Simulation summary

At the r2SCAN level, NbSn₂ (space group I4/mmm, No. 139) shows a length of lattice vector a of 3.657 angstrom, a cell length c of 9.308 angstrom, a crystallographic density Dx of 8.815 g/cm3 and a mean distance to the closest neighbouring atom of 2.984 angstrom. When NbSn2 (Fddd) is measured, the density is 8.08 g/cm³.

According to r2SCAN+U, MgCo₂SbO₆ (space group R3, No. 146) has a spin splitting between the valence band edges of 0.13 eV and an absolute difference between majority- and minority-spin CBM energies of 0.11 eV.